{"formula": "Co1 Li1 O4 Ru1", "sg": "Imma", "xc": "r²SCAN", "volume of the conventional unit cell (28 atoms) [Å³]": 284.2}
{"formula": "TaSrSe2", "sg": "P-6m2", "xc": "r²SCAN", "volume of the unit cell (Z = 1) [Å³]": 106.2}
{"formula": "ordered Ge₀.₆₂₅Si₀.₃₇₅", "sg": "P3m1", "xc": "GFN1-xTB (tight binding)", "unit cell volume [Å³]": 374.6, "number of atoms in the cell": 16}
{"formula": "ordered GeTe₀.₅Se₀.₅", "sg": "P6₃mc", "xc": "r²SCAN+D4", "cell volume [Å³]": 210.6, "number of atoms in the cell": 8}
{"formula": "ZrSi2-type hafnium digermanide", "xc": "r²SCAN+rVV10", "unit cell volume [Å³]": 211.2, "number of atoms in the cell": 12, "volume per atom [Å³]": 17.60}
{"formula": "Ag1 Al1 Se4 Zn2", "sg": "I4̄", "xc": "r²SCAN+rVV10", "cell volume [Å³]": 373.6, "number of atoms in the cell": 16}
{"formula": "ReZn", "sg": "Pm-3m", "xc": "GGA-PBEsol", "unit cell volume [Å³]": 27.08, "number of formula units Z": 1}
{"formula": "Fe8 O16 Ti3", "sg": "I4̄2d", "xc": "r²SCAN+U", "unit cell volume (108 atoms) [Å³]": 1233}